FeSbSe (P21/c), F on Se's site, in the growth that favours it most
functional: r2SCAN with HSE06 band edges
formation energy (charge +1, Fermi level at VBM): 1.68 eV
formation energy (charge 0, Fermi level at VBM): 2.12 eV
formation energy (charge -1, Fermi level at VBM): 2.98 eV
formation energy (charge -3, Fermi level at VBM): 5.74 eV